First-principles data

TaNbRuRh [I-4m2] was studied in DFT-r2SCAN, where its 5d orbital population per Ta atom (occupied states) equals 3.8, its centre of gravity of the occupied Ta 5d states with respect to the Fermi energy equals -2.78 eV, its 4d orbital population per Nb atom (occupied states) equals 4.1, its centre of gravity of the occupied Nb 4d states with respect to the Fermi energy equals -2.74 eV, its 4d orbital population per Ru atom (occupied states) equals 7.3 and its centre of gravity of the occupied Ru 4d states with respect to the Fermi energy equals -2.77 eV. Within DFT-r2SCAN, Cs5ReO6 [C2/m] is found to have a 5p orbital population per Cs atom (occupied states) of 5.9, a VBM-referenced center of mass of the occupied Cs 5p partial DOS of -7.91 eV, a 5d orbital population per Re atom (occupied states) of 3.9, a VBM-referenced center of mass of the occupied Re 5d partial DOS of -4.07 eV, a 2p orbital population per O atom (occupied states) of 5.1 and a VBM-referenced center of mass of the occupied O 2p partial DOS of -1.60 eV. Within DFT-r2SCAN, Cu5ZnIn2 [P4/mmm] is found to have a 5p orbital population per In atom (occupied states) of 3.1 and a centre of gravity of the occupied In 5p states with respect to the Fermi energy of -3.78 eV. Within DFT-r2SCAN, ScZr14Ti [Amm2] is found to have a 3d orbital population per Sc atom (occupied states) of 1.7, a centre of gravity of the occupied Sc 3d states with respect to the Fermi energy of -1.21 eV, a 4d orbital population per Zr atom (occupied states) of 3.1, a centre of gravity of the occupied Zr 4d states with respect to the Fermi energy of -1.38 eV, a 3d orbital population per Ti atom (occupied states) of 2.8 and a centre of gravity of the occupied Ti 3d states with respect to the Fermi energy of -1.11 eV. Within DFT-r2SCAN, ZrMn6Ge5Sb [P-6m2] is found to have a 4p orbital population per Ge atom (occupied states) of 3.0, a centre of gravity of the occupied Ge 4p states with respect to the Fermi energy of -3.81 eV, a 5s orbital population per Sb atom (occupied states) of 1.6, a centre of gravity of the occupied Sb 5s states with respect to the Fermi energy of -10.49 eV, a 5p orbital population per Sb atom (occupied states) of 3.3 and a centre of gravity of the occupied Sb 5p states with respect to the Fermi energy of -4.67 eV. Within DFT-r2SCAN, HfCo5P2 [Immm] is found to have a 5d orbital population per Hf atom (occupied states) of 3.1, a centre of gravity of the occupied Hf 5d states with respect to the Fermi energy of -3.14 eV, a 3d orbital population per Co atom (occupied states) of 7.9, a centre of gravity of the occupied Co 3d states with respect to the Fermi energy of -2.09 eV, a 3p orbital population per P atom (occupied states) of 3.7 and a centre of gravity of the occupied P 3p states with respect to the Fermi energy of -5.80 eV. Within DFT-r2SCAN, Pd7GeAs2 [I4/mmm] is found to have a 4s orbital population per As atom (occupied states) of 1.6, a centre of gravity of the occupied As 4s states with respect to the Fermi energy of -12.34 eV, a 4p orbital population per As atom (occupied states) of 3.5 and a centre of gravity of the occupied As 4p states with respect to the Fermi energy of -4.96 eV. LiBa4Bi3O12 [Im-3m] was studied in DFT-r2SCAN, where its 2p orbital population per O atom (occupied states) equals 5.1 and its VBM-referenced center of mass of the occupied O 2p partial DOS equals -1.52 eV. Within DFT-r2SCAN, Hf3CBi [Cmcm] is found to have a 6p orbital population per Bi atom (occupied states) of 3.6 and a centre of gravity of the occupied Bi 6p states with respect to the Fermi energy of -3.91 eV. Co2FeSi [P4/mmm] was studied in DFT-r2SCAN, where its 3d orbital population per Co atom (occupied states) equals 7.9, its centre of gravity of the occupied Co 3d states with respect to the Fermi energy equals -2.97 eV, its 3d orbital population per Fe atom (occupied states) equals 6.6, its centre of gravity of the occupied Fe 3d states with respect to the Fermi energy equals -3.95 eV, its 3p orbital population per Si atom (occupied states) equals 3.1 and its centre of gravity of the occupied Si 3p states with respect to the Fermi energy equals -5.56 eV. Ba3HfNb4O15 [P4bm] was studied in DFT-r2SCAN, where its 2p orbital population per O atom (occupied states) equals 5.0 and its VBM-referenced center of mass of the occupied O 2p partial DOS equals -2.34 eV. TaV4Mn5 [P4/mmm] was studied in DFT-r2SCAN, where its 5d orbital population per Ta atom (occupied states) equals 4.2, its centre of gravity of the occupied Ta 5d states with respect to the Fermi energy equals -2.15 eV, its 3d orbital population per V atom (occupied states) equals 3.9, its centre of gravity of the occupied V 3d states with respect to the Fermi energy equals -1.94 eV, its 3d orbital population per Mn atom (occupied states) equals 5.8 and its centre of gravity of the occupied Mn 3d states with respect to the Fermi energy equals -2.43 eV. Within DFT-r2SCAN, Sr2Pd3Ga2 [C2/m] is found to have a 4d orbital population per Pd atom (occupied states) of 9.4, a centre of gravity of the occupied Pd 4d states with respect to the Fermi energy of -3.00 eV, a 4s orbital population per Ga atom (occupied states) of 1.4, a centre of gravity of the occupied Ga 4s states with respect to the Fermi energy of -6.32 eV, a 4p orbital population per Ga atom (occupied states) of 2.4 and a centre of gravity of the occupied Ga 4p states with respect to the Fermi energy of -2.49 eV. Ta2Ru5B2As [P4/mbm] was studied in DFT-r2SCAN, where its 5d orbital population per Ta atom (occupied states) equals 3.7, its centre of gravity of the occupied Ta 5d states with respect to the Fermi energy equals -3.27 eV, its 4d orbital population per Ru atom (occupied states) equals 7.2, its centre of gravity of the occupied Ru 4d states with respect to the Fermi energy equals -3.46 eV, its 2p orbital population per B atom (occupied states) equals 2.5 and its centre of gravity of the occupied B 2p states with respect to the Fermi energy equals -4.99 eV. LiBiB2O5 [C2/c] was studied in DFT-r2SCAN, where its 2p orbital population per O atom (occupied states) equals 5.0 and its VBM-referenced center of mass of the occupied O 2p partial DOS equals -3.08 eV. Within DFT-r2SCAN, Ca2Ni2Ag [Immm] is found to have a 3d orbital population per Ni atom (occupied states) of 9.1, a centre of gravity of the occupied Ni 3d states with respect to the Fermi energy of -1.37 eV, a 4d orbital population per Ag atom (occupied states) of 9.9 and a centre of gravity of the occupied Ag 4d states with respect to the Fermi energy of -5.14 eV. As2Se5 [Fdd2] was studied in r2SCAN+rVV10, where its 4s orbital population per As atom (occupied states) equals 1.8, its VBM-referenced center of mass of the occupied As 4s partial DOS equals -10.36 eV, its 4p orbital population per As atom (occupied states) equals 2.9, its 4p orbital population per Se atom (occupied states) equals 4.2 and its VBM-referenced center of mass of the occupied Se 4p partial DOS equals -2.67 eV. Within r2SCAN+rVV10, C16H15AgN4O3S [P-1] is found to have a 2p orbital population per N atom (occupied states) of 3.1, a VBM-referenced center of mass of the occupied N 2p partial DOS of -5.59 eV, a 1s orbital population per H atom (occupied states) of 0.7, a VBM-referenced center of mass of the occupied H 1s partial DOS of -6.33 eV, a 3p orbital population per S atom (occupied states) of 1.3 and a VBM-referenced center of mass of the occupied S 3p partial DOS of -6.61 eV. Within DFT-r2SCAN, Mg4InGa5 [P4/mmm] is found to have a 4p orbital population per Ga atom (occupied states) of 2.6 and a centre of gravity of the occupied Ga 4p states with respect to the Fermi energy of -3.17 eV. Tl2CaPtO6 [P21/c] was studied in DFT-r2SCAN, where its 2p orbital population per O atom (occupied states) equals 4.9 and its VBM-referenced center of mass of the occupied O 2p partial DOS equals -3.09 eV. La4Pd2Ga5 [P2/m] was studied in DFT-r2SCAN, where its 5d orbital population per La atom (occupied states) equals 2.1, its centre of gravity of the occupied La 5d states with respect to the Fermi energy equals -2.20 eV, its 4f orbital population per La atom (occupied states) equals 0.2, its centre of gravity of the occupied La 4f states with respect to the Fermi energy equals -1.52 eV, its 4d orbital population per Pd atom (occupied states) equals 9.2 and its centre of gravity of the occupied Pd 4d states with respect to the Fermi energy equals -3.43 eV. Within DFT-r2SCAN, Y2MnGa6 [Fm-3m] is found to have a 4d orbital population per Y atom (occupied states) of 2.2, a centre of gravity of the occupied Y 4d states with respect to the Fermi energy of -2.68 eV, a 3d orbital population per Mn atom (occupied states) of 5.8, a centre of gravity of the occupied Mn 3d states with respect to the Fermi energy of -2.58 eV, a 4s orbital population per Ga atom (occupied states) of 1.1 and a centre of gravity of the occupied Ga 4s states with respect to the Fermi energy of -6.55 eV. HfTi2Rh3 [P4/mmm] was studied in DFT-r2SCAN, where its 5d orbital population per Hf atom (occupied states) equals 2.9, its centre of gravity of the occupied Hf 5d states with respect to the Fermi energy equals -2.61 eV, its 3d orbital population per Ti atom (occupied states) equals 2.7, its centre of gravity of the occupied Ti 3d states with respect to the Fermi energy equals -2.98 eV, its 4d orbital population per Rh atom (occupied states) equals 8.3 and its centre of gravity of the occupied Rh 4d states with respect to the Fermi energy equals -3.52 eV. K3CaPu2O6 [C2/m] was studied in r2SCAN+U, where its 3p orbital population per K atom (occupied states) equals 5.9, its centre of gravity of the occupied K 3p states with respect to the Fermi energy equals -15.02 eV, its 6d orbital population per Pu atom (occupied states) equals 1.4, its centre of gravity of the occupied Pu 6d states with respect to the Fermi energy equals -4.54 eV, its 5f orbital population per Pu atom (occupied states) equals 5.0 and its centre of gravity of the occupied Pu 5f states with respect to the Fermi energy equals -1.84 eV.